We ran TPSS on MgCd₂PAs in P3m1 and found that its cell volume V (5 atoms) is 108.0 Å³ and its volume per atom is 21.60 Å³.
We ran HSE on Ca2OPo in P4/nmm and found that its cell volume is 191.4 Å³ and its number of atoms in the cell is 8.
We ran DFT-LDA on ZnInAlO₄ in Imma and found that its volume of the unit cell is 303.4 Å³ and its number of formula units Z is 4.
When WMoCo₆ in P-6m2 is calculated with EAM (force field), the cell volume is 97.35 Å³, the number of formula units Z is 1 and the volume per atom is 12.17 Å³.
We ran MACE-MPA-0 (machine-learned potential) on Ga3NSb2 in Pmm2 (remark: doubtful: it relaxed to a cell whose proportions differ from the given one's by over 8%) and found that its unit cell volume is 272.9 Å³, its number of atoms in the cell is 12 and its volume per atom is 22.74 Å³.
When NdU₂Ni₉ in R-3m is calculated with r²SCAN, the cell volume V (hexagonal axes, Z = 3) is 504.0 Å³.
When L21 ScAg₂In is calculated with GGA-PBEsol, the cell volume is 297.7 Å³ and the number of atoms in the cell is 16.
We ran rVV10 on ZrSSe in P6₃mc and found that its unit cell volume (Z = 2) is 149.2 Å³ and its volume per atom is 24.86 Å³.
When alpha-In2Se3 in R3m is calculated with r2SCAN+rVV10, the cell volume (hexagonal axes, 15 atoms) is 445.1 Å³.
When In2S3 in R-3 is calculated with r²SCAN, the conventional cell volume (hexagonal axes, 30 atoms) is 693.4 Å³.
We ran r²SCAN on LaRhGeO in P4/nmm and found that its conventional cell volume (Z = 2) is 148.7 Å³ and its volume per atom is 18.59 Å³.
We ran GGA-PBE on VW₂Si₆ in Fmmm and found that its volume of the conventional unit cell is 485.2 Å³ and its number of formula units Z is 4.
When MgZnNBr in R3m is calculated with r2SCAN+rVV10, the unit cell volume (hexagonal axes) is 178.3 Å³ and the number of formula units Z is 3.
When Nb₂MoReS₈ in Pmm2 is calculated with rev-vdW-DF2, the cell volume V (12 atoms) is 219.1 Å³.
When NiAuSn₄ in P2₁/c is calculated with r2SCAN+rVV10, the cell volume V (12 atoms) is 273.4 Å³ and the volume per atom is 22.78 Å³.
When TaNbN₂ in Cm is calculated with r²SCAN, the unit cell volume is 310.9 Å³ and the number of formula units Z is 6.
We ran DFT-LDA on GeTi₃O₈ in P312 and found that its volume of the unit cell (24 atoms) is 552.2 Å³.
When Cd3HgS4 in R3m is calculated with AM05, the unit cell volume (hexagonal axes, 24 atoms) is 596.5 Å³.
When IrCuZn₃ in C2/m is calculated with r²SCAN, the unit cell volume is 266.2 Å³, the number of atoms in the cell is 20 and the volume per atom is 13.31 Å³.
We ran GGA-PBEsol on IrNi₅CuPd in Immm and found that its unit-cell volume (16 atoms) is 185.3 Å³.
We ran mBEEF on ZnCN2 in R-3m and found that its cell volume V (hexagonal axes, Z = 3) is 130.7 Å³.
We ran DFT-LDA on V3Al in Pm-3n (remark: doubtful) and found that its conventional cell volume (Z = 2) is 104.3 Å³.
We ran r²SCAN on Ti₆ZnIn₃ in P2₁/m and found that its unit cell volume is 364.4 Å³ and its number of atoms in the cell is 20.
We ran r2SCAN+rVV10 on In2Te2Se in Cc and found that its cell volume (Z = 4) is 678.8 Å³.